- O3PdSr2 (Immm): r2SCAN magnetic moment 0.00 μB per formula unit
- L12 Fe3Pt: HSE06 magnetic moment 9.83 μB per formula unit
- CrPt6W (P-6m2): r2SCAN (remark: doubtful: two programs disagree under PBEsol; another spin order may be lower) total spin moment 3.31 μB/formula unit
- CMn2Si2Zr2 (I4/mmm): HSE06 (remark: doubtful: the run may have ended in a false, metastable or unconverged electronic or spin state; another spin order may be lower) total magnetization 3.21 μB per formula unit
- FeZn2 (Cmcm): LDA total magnetic moment per formula unit 2.16 μB
- BaO3Se (R3m): r2SCAN total magnetic moment per formula unit 0.00 Bohr magnetons
- Cr2Se3 (R-3c): r2SCAN magnetic moment 6.0 μB/formula unit
- As2Hf2SiTi3 (Cmcm): r2SCAN (remark: the magnetic order is undecided) net magnetic moment 0.39 μB per formula unit
- GdS3Sc (Pnma): HSE06+D3 (remark: in its own antiferromagnetic order) magnetic moment per formula unit 0.00 μB
- Co16Si15Zn (Fm-3m): r2SCAN net moment per formula unit 13.99 μB
- F3LiS2Y2 (P4mm): r2SCAN total magnetic moment per formula unit 0.00 Bohr magnetons
- AgGaTeS (Cc): r²SCAN+rVV10 total magnetic moment per formula unit 0.00 μB
- CoCuFe2 (Pmmm): RPBE (remark: another spin order may be lower) net magnetic moment 6.08 μB/formula unit
- Ge3LaSc2 (Pnma): r2SCAN magnetic moment 0.00 μB/formula unit
- HfNbMn2 (Fm-3m): LDA total magnetic moment per formula unit 0.00 μB
- O4SbTa (Pna2_1): r2SCAN magnetic moment per formula unit 0.00 μB